Computed values

| formula | space group | system | functional | lattice thermal conductivity along the a axis within a single 100 nm grain [W/mK] | lattice thermal conductivity along the b axis within a single 100 nm grain [W/mK] | intragranular κ_lat along the c axis (grain size 100 nm) [W/mK] |
|---|---|---|---|---|---|---|
| KBa3NbO6 | R-3c | at 300 K | DFT-r2SCAN | 1.9 | 1.9 | 2.2 |
| TmP5 | #11 | at 600 K | DFT-r2SCAN | 2.0 | 3.0 | 2.4 |
| ZnInPS | #160 | at 600 K | DFT-r2SCAN | 3.2 | 3.2 | 2.9 |
| Na2PdS2 | #36 | at 300 K | DFT-r2SCAN | 4.7 | 0.92 | 0.85 |
| SiPN3 | #9 | at 600 K | DFT-r2SCAN | 18 | 19 | 18 |
| Zn4BeS5 | #119 | at 600 K | DFT-r2SCAN | 5.0 | 5.0 | 2.7 |
| CaIn2SnO6 | R3 | at 300 K | DFT-r2SCAN | 5.5 | 5.5 | 5.1 |
| UB4O8 | #15 | at 300 K | r2SCAN+U | 6.0 | 8.0 | 8.0 |
| Li5AlO4 | #59 | at 300 K | DFT-r2SCAN | 7.3 | 6.3 | 6.0 |
| Sm2US5 | #62 | at 600 K | DFT-r2SCAN | 0.91 | 1.1 | 1.0 |
| AgScP2O7 | C2 | at 600 K | DFT-r2SCAN | 1.6 | 1.2 | 1.8 |
| LiCrMo2O8 | P-1 | at 300 K | r2SCAN+U | 1.7 | 1.6 | 1.5 |